{"formula": "K4Nb8SiO18(PO4)4", "sg": "P-4m2", "case": "interstitial Nb", "xc": "DFT-HSE06", "remark": "By its imaginary polar vibration the perfect crystal would distort at 0 K, and these numbers are for the undistorted form", "trap level E_t − E_v (+5/+4) [eV]": 2.72, "trap depth E_c − E_t (+5/+4) [eV]": 0.76, "trap level E_t − E_v (+4/+3) [eV]": 2.90, "trap depth E_c − E_t (+4/+3) [eV]": 0.58}
{"formula": "PaTlNaCl₆", "sg": "P-31c", "xc": "r²SCAN+rVV10", "total magnetic moment per atom [μ_B/atom]": 0.1}